First-principles data

Calculations on the (1 0 0) surface plane of V3Ru5 intermetallic (space group No. 55) (10.4 Å thick film) with vdW-DF-C09 yield an E_vac − E_F of 3.99 eV.
Calculations on RhGe13Si17P (space group No. 1) with r2SCAN yield a formation energy of 0.00 eV/atom.
With HSE06, we obtain for Sn17Te7S24Cl20 (space group No. 1) a calculated lowest direct bandgap of 0.35 eV.
With HSE06, we obtain for CaBa2B2S6 (space group No. 12) a high-frequency dielectric constant of 4.38, a refractive index of 2.09, a birefringence Δn of 0.273, a reflectance in the transparent region below the gap of 0.125 and a high-frequency polarizability α_∞ of 33.6 Å³ per formula unit.
With r2SCAN+rVV10, we obtain for YPoI (space group No. 59) a distance to the convex hull of 10 meV per atom, a cohesive energy per atom of 4.21 eV/atom, a crystal density of 5.99 g cm⁻³ and an E_form (SOC) of -1.386 eV/atom.
With r2SCAN+U and HSE06, we obtain for MnSbO4 (space group No. 65) a high-frequency dielectric constant of 4.38, an ionic contribution to the dielectric constant of 6.26, a refractive index of 2.09, a birefringence Δn of 0.362, a reflectance in the transparent region below the gap of 0.125 and a high-frequency polarizability α_∞ of 8.64 Å³ per formula unit.
Calculations on Hf3Zr3CoAs2 (space group P-62m) with r2SCAN yield a 11 component of the elastic stiffness tensor in Voigt notation of 244 GPa, a 12 component of the elastic stiffness tensor in Voigt notation of 87.7 GPa, a 13 component of the elastic stiffness tensor in Voigt notation of 90.8 GPa, a 33 component of the elastic stiffness tensor in Voigt notation of 221 GPa and a 44 component of the elastic stiffness tensor in Voigt notation of 101 GPa.
With r2SCAN with HSE06 band edges, we obtain for the V_N defect in Sc2C3N6 (space group No. 167) (remark: further charges may be stable) a transition level ε(0/+1) measured from the VBM of 3.52 eV, a transition level ε(0/+1) measured down from the CBM of 1.15 eV, a transition level ε(-1/0) measured from the VBM of 3.89 eV and a transition level ε(-1/0) measured down from the CBM of 0.78 eV.
Calculations on Ga (space group No. 166) (under an applied pressure of 2 GPa) with PBEsol yield a lowest q = 0 optical phonon frequency ν_opt (minus sign if imaginary) of 11.43 cm^-1.
Calculations on CdZn3Be2Se2Te4 (space group No. 5) with PBEsol yield a formation energy of -0.43 eV/atom.
With RPA@r2SCAN, we obtain for zirconium gallium carbide (Zr2GaC) (space group No. 160) a formation energy of -0.80 eV/atom.
Calculations on a (110) film of Cs2TlVF6 (about 13 Å thick, with Br for the outermost F) with r2SCAN yield an electron affinity (EA) of 4.56 eV.
Calculations on a neutral Al vacancy in V6MoAl (space group Pm-3) (32-atom cell) with r2SCAN yield an electronic DOS in a window of about ±0.4 eV centered on the Fermi energy of 1.179 states/eV per atom.
Calculations on BiF3 (space group Pnma) with r2SCAN shifted to the HSE06 gap+SOC yield an energy at which direct absorption first reaches 1 per micrometre of 5.13 eV, a calculated onset–gap separation (E_onset − E_gap) of 0.06 eV, an energy at which direct absorption first reaches 10 per micrometre of 5.16 eV, a 589 nm absorption coefficient due to k-conserving transitions of 0.00 per μm and a theoretical maximum power conversion efficiency of a 0.5 μm thick solar cell from direct absorption of 0.0 %.
With HSE06+SOC, we obtain for p-type carriers in alpha-NaFeO2-type HfSrN2 a S at carrier concentration 1e+18 cm⁻³ and T = 900 K of 616 uV/K, a S at carrier concentration 1e+19 cm⁻³ and T = 900 K of 433 uV/K, a S at carrier concentration 1e+20 cm⁻³ and T = 900 K of 253 uV/K and a S at carrier concentration 1e+21 cm⁻³ and T = 900 K of 135 uV/K.
With r2SCAN, we obtain for AgAlP2S6 (space group Fdd2) an ω_LO,max of 614 cm^-1.